DFT results

Sr2Ag3Sn in Pmc21 was studied in r2SCAN meta-GGA, where its volume of the unit cell (Z = 2) equals 319.1 Å³ and its volume per atom equals 26.59 Å³. TaNb in Cmmm, No. 65 was studied in SevenNet-0 (machine-learned potential), where its unit-cell volume equals 73.25 Å³ and its number of formula units Z equals 2. KSrAu2Si2 in P-6m2, No. 187 was studied in r2SCAN meta-GGA, where its unit cell volume equals 154.6 Å³, its number of formula units Z equals 1 and its volume per atom equals 25.76 Å³. Within r2SCAN meta-GGA, Ac4GeSe3 in I4/mmm, No. 139 is found to have a volume of the conventional unit cell of 521.3 Å³, a number of formula units Z of 2 and a volume per atom of 32.58 Å³. RbLuMg3Se5 in P6_3mc, No. 186 was studied in r2SCAN meta-GGA, where its volume of the unit cell (Z = 2) equals 554.6 Å³ and its volume per atom equals 27.73 Å³. Ba2Mg4PtZn3 in P4mm, No. 99 was studied in r2SCAN meta-GGA, where its volume of the conventional unit cell (10 atoms) equals 250.5 Å³ and its volume per atom equals 25.05 Å³. CoCu in Fd-3m was studied in DFT (PBEsol), where its conventional cell volume (32 atoms) equals 347.6 Å³. vanadium-gallium in Cmmm, No. 65 was studied in DFT (PBE), where its unit cell volume equals 110.9 Å³, its number of formula units Z equals 2 and its volume per atom equals 13.86 Å³.